KTlAsSe₃ in No. 59 was studied in r²SCAN+rVV10, where its Fermi-level DOS projected onto Tl 6s orbitals (per eV per Tl atom) equals 0.024, its Fermi-level DOS projected onto Tl 6p orbitals (per eV per Tl atom) equals 0.016, its Fermi-level DOS projected onto As 4s orbitals (per eV per As atom) equals 0.053, its Fermi-level DOS projected onto As 4p orbitals (per eV per As atom) equals 0.076 and its Fermi-level DOS projected onto Se 4p orbitals (per eV per Se atom) equals 0.088.
Within r2SCAN, TaMnPt₂ in No. 123 is found to have a Fermi-level DOS projected onto Ta 5d orbitals (per eV per Ta atom) of 0.35, a Fermi-level DOS projected onto Mn 3d orbitals (per eV per Mn atom) of 0.29 and a Fermi-level DOS projected onto Pt 5d orbitals (per eV per Pt atom) of 0.14.
YMg₂Ag in No. 63 was studied in r2SCAN, where its Fermi-level DOS projected onto Y 4d orbitals (per eV per Y atom) equals 1.29 and its Fermi-level DOS projected onto Ag 4d orbitals (per eV per Ag atom) equals 0.030.
Within r2SCAN, Zn₅Ga₂Al₁₂ in No. 71 is found to have a Fermi-level DOS projected onto Zn 3d orbitals (per eV per Zn atom) of 0.017, a Fermi-level DOS projected onto Ga 4s orbitals (per eV per Ga atom) of 0.11, a Fermi-level DOS projected onto Ga 4p orbitals (per eV per Ga atom) of 0.29 and a Fermi-level DOS projected onto Al 3p orbitals (per eV per Al atom) of 0.26.
In8Sn3 in C2/m was studied in r2SCAN, where its Fermi-level DOS projected onto In 5s orbitals (per eV per In atom) equals 0.12, its Fermi-level DOS projected onto In 5p orbitals (per eV per In atom) equals 0.27, its Fermi-level DOS projected onto Sn 5s orbitals (per eV per Sn atom) equals 0.079 and its Fermi-level DOS projected onto Sn 5p orbitals (per eV per Sn atom) equals 0.43.
Within r2SCAN, Gd₃CCl₃ in No. 214 is found to have a Fermi-level DOS projected onto Gd 5d orbitals (per eV per Gd atom) of 0.42, a Fermi-level DOS projected onto Gd 4f orbitals (per eV per Gd atom) of 0.053, a Fermi-level DOS projected onto C 2p orbitals (per eV per C atom) of 0.076 and a Fermi-level DOS projected onto Cl 3p orbitals (per eV per Cl atom) of 0.028.
Within r2SCAN, Ni3Pt3Al2 in Pmmm is found to have a Fermi-level DOS projected onto Ni 3d orbitals (per eV per Ni atom) of 0.64, a Fermi-level DOS projected onto Pt 5d orbitals (per eV per Pt atom) of 0.27 and a Fermi-level DOS projected onto Al 3p orbitals (per eV per Al atom) of 0.12.
LaAg₄Zn₂ in No. 139 was studied in r2SCAN, where its Fermi-level DOS projected onto La 5d orbitals (per eV per La atom) equals 1.19, its Fermi-level DOS projected onto La 4f orbitals (per eV per La atom) equals 0.15, its Fermi-level DOS projected onto Ag 4d orbitals (per eV per Ag atom) equals 0.042 and its Fermi-level DOS projected onto Zn 3d orbitals (per eV per Zn atom) equals 0.006.
Within r2SCAN, YMg2Ru in Cmcm is found to have a Fermi-level DOS projected onto Y 4d orbitals (per eV per Y atom) of 0.77 and a Fermi-level DOS projected onto Ru 4d orbitals (per eV per Ru atom) of 0.76.
zinc monoarsenide (ZnAs) in No. 44 was studied in r2SCAN, where its Fermi-level DOS projected onto Zn 3d orbitals (per eV per Zn atom) equals 0.018, its Fermi-level DOS projected onto As 4s orbitals (per eV per As atom) equals 0.017 and its Fermi-level DOS projected onto As 4p orbitals (per eV per As atom) equals 0.44.
Ba₆Pt₂NBr₃ in No. 12 was studied in r²SCAN+rVV10, where its Fermi-level DOS projected onto Ba 5d orbitals (per eV per Ba atom) equals 0.60, its Fermi-level DOS projected onto Pt 5d orbitals (per eV per Pt atom) equals 0.040, its Fermi-level DOS projected onto N 2p orbitals (per eV per N atom) equals 0.21 and its Fermi-level DOS projected onto Br 4p orbitals (per eV per Br atom) equals 0.046.
Within r2SCAN, Mg₂AgIn in No. 25 is found to have a Fermi-level DOS projected onto Ag 4d orbitals (per eV per Ag atom) of 0.030, a Fermi-level DOS projected onto In 5s orbitals (per eV per In atom) of 0.095 and a Fermi-level DOS projected onto In 5p orbitals (per eV per In atom) of 0.46.
Ca2Cu4AgGa3 in P-4m2 was studied in r2SCAN, where its Fermi-level DOS projected onto Ca 3d orbitals (per eV per Ca atom) equals 0.42, its Fermi-level DOS projected onto Cu 3d orbitals (per eV per Cu atom) equals 0.12, its Fermi-level DOS projected onto Ag 4d orbitals (per eV per Ag atom) equals 0.058, its Fermi-level DOS projected onto Ga 4s orbitals (per eV per Ga atom) equals 0.061 and its Fermi-level DOS projected onto Ga 4p orbitals (per eV per Ga atom) equals 0.71.
PdAl₅ in No. 140 was studied in r2SCAN, where its Fermi-level DOS projected onto Pd 4d orbitals (per eV per Pd atom) equals 0.076 and its Fermi-level DOS projected onto Al 3p orbitals (per eV per Al atom) equals 0.14.
FePt₃Zn in No. 15 was studied in r2SCAN, where its Fermi-level DOS projected onto Fe 3d orbitals (per eV per Fe atom) equals 0.54, its Fermi-level DOS projected onto Pt 5d orbitals (per eV per Pt atom) equals 0.37 and its Fermi-level DOS projected onto Zn 3d orbitals (per eV per Zn atom) equals 0.010.
HfMnAs2 in P-3m1 was studied in r2SCAN, where its Fermi-level DOS projected onto Hf 5d orbitals (per eV per Hf atom) equals 0.38, its Fermi-level DOS projected onto Mn 3d orbitals (per eV per Mn atom) equals 0.28, its Fermi-level DOS projected onto As 4s orbitals (per eV per As atom) equals 0.011 and its Fermi-level DOS projected onto As 4p orbitals (per eV per As atom) equals 0.16.